{"formula": "rhombohedral Sr₃CdPtO₆", "sg": "R-3c", "xc": "r²SCAN", "root-mean-square displacement of oxygen along the c axis at 298 K [angstrom]": 0.081, "O RMS displacement ⊥ c at 298 K [angstrom]": 0.085}
{"formula": "triclinic CoAu₂(CN)₈·8H₂O", "sg": "P-1", "xc": "r2SCAN+rVV10", "net magnetic moment μ [μB per atom]": 0.1}
{"formula": "tetragonal Sr₂CaAu₂", "sg": "P4/mbm", "xc": "r²SCAN", "calculated band gap [eV]": 0.0}
{"formula": "rhombohedral RbBe₂(BO₃)F₂ (rubidium beryllium fluoroborate)", "sg": "R32", "xc": "r²SCAN", "remark": "signs depend on the cell's orientation", "SHG coefficient d11 [pm/V]": 0.52}
{"formula": "monoclinic Cs₂NpO₂S₂", "sg": "C2/m", "xc": "r2SCAN+rVV10", "density-of-states mass of conduction electrons [m_e]": 9.6, "effective DOS Nc (T = 300 K) [cm^-3]": 7.4e+20, "gap to the next-higher conduction band in the same spin channel [eV]": 0.00, "hole effective mass [m_e]": 43, "mdh* [m_e]": 18, "300 K effective density of valence-band states NV [cm^-3]": 2e+21}
{"formula": "monticellite (calcium magnesium orthosilicate)", "xc": "PBEsol, at the ground state's structure", "Ce(III) 5d level depth below EC (est.) [eV]": 0.63}
{"formula": "orthorhombic Ti₂Sn₃", "sg": "Cmce", "case": "(101) slab", "xc": "r²SCAN", "WF [eV]": 4.3}
{"formula": "monoclinic InGa₂NSb₂", "sg": "Cm", "xc": "PET-OMat-S (machine-learned potential)", "G_VRH [GPa]": 26.52, "E_Hill [GPa]": 68.49, "Poisson's ratio (Voigt–Reuss–Hill average)": 0.291, "longitudinal wave velocity of the polycrystalline aggregate [km s⁻¹]": 3.916, "aggregate shear-wave velocity VS [km s⁻¹]": 2.125, "θD from the mean sound velocity [K]": 244.3}
{"formula": "rhombohedral PtMnPb₂O₆", "sg": "R-3", "xc": "GGA-PBEsol", "E_form [eV/atom]": -1.1}
{"formula": "orthorhombic TiNbRh₆Pb₄", "sg": "Cmmm", "xc": "GGA-PBEsol", "electronic DOS in a window of about ±0.4 eV centered on the Fermi energy [states/eV per atom]": 0.739, "G_VRH [GPa]": 32.53, "E_Hill [GPa]": 91.20, "Poisson's ratio (Voigt–Reuss–Hill average)": 0.402, "longitudinal wave velocity of the polycrystalline aggregate [km s⁻¹]": 3.944, "aggregate shear-wave velocity VS [km s⁻¹]": 1.598}
{"formula": "monoclinic Li₆Hg₃In", "sg": "P2₁/m", "xc": "G0W0 from r2SCAN", "hot-electron lifetime at 2 eV (G0W0) [fs]": 5.8, "electron λ_inel (2 eV, G₀W₀) [nm]": 5.2, "electron λ_inel (5 eV, G₀W₀) [nm]": 1.05, "τh at 2 eV (G₀W₀) [fs]": 3.7, "inelastic mean free path (IMFP) of 2 eV holes from G₀W₀ [nm]": 1.8}
{"formula": "orthorhombic Yb₈Si₁₁", "sg": "Imm2", "case": "(013) slab, outermost layer Si, subsurface Yb and Si", "xc": "r²SCAN", "WF [eV]": 3.6}
{"formula": "GaP", "case": "He migration by the interstitial mechanism, zinc-blende, charge 0", "xc": "RPA+ on HSE06's orbitals", "Em (3D) [eV]": 0.78}
{"formula": "orthorhombic La₃Cu₉In₂", "sg": "Immm", "xc": "r²SCAN", "average QTAIM atomic volume of La [Å3]": 21.6, "average QTAIM atomic volume of Cu [Å3]": 16.8, "average QTAIM atomic volume of In [Å3]": 20.5}
{"formula": "amorphous Si-Al-O-N (cation ratio Si:Al = 77:23, N/(N+O) = 0.08)", "xc": "a learned potential", "mass density ρm [g/cm3]": 2.363, "number density of atoms [atoms/nm³]": 70.794, "average cation coordination number": 4.026}
{"formula": "monoclinic hafnium dioxide", "sg": "P2₁/c", "case": "hafnium-site titanium paired with hafnium-site yttrium", "xc": "PBE0", "remark": "the host may rearrange around Ti_Hf–Y_Hf(+1)", "complex binding energy (Ti_Hf[+] + Y_Hf[0] ⇌ (Ti_Hf-Y_Hf)[+], energy cost of separating the pair) [eV]": 0.33}